| Crystal | Symmetry | Theory | Hole mass in the lightest direction [mₑ] | Hole mass in the heaviest direction [mₑ] | Holes' distance to the next band at their edge [eV] | Mean hole mass within the layers [mₑ] |
|---|---|---|---|---|---|---|
| HfZrN₂I₂ | Pmm2, No. 25 | r2SCAN+D4 | 0.19 | 1.87 | 0.24 | 0.34 |